First-principles data

W5Mo2 (C2/m)
functional: EAM (force field)
conventional cell volume (14 atoms): 222.3 Å³

TiMgN₂ (I4₁/amd)
functional: HSE06
conventional cell volume (16 atoms): 153.4 Å³